| crystal | symmetry | method | result |
|---|---|---|---|
| KH2PO3Te | Cm, No. 8 | DFT (r2SCAN) | cell volume 263.9 Å³; number of atoms in the cell 16 |
| BiAgP2S6 | P-1, No. 2 | revPBE+D3 | unit-cell volume 407.4 Å³; number of atoms in the cell 20 |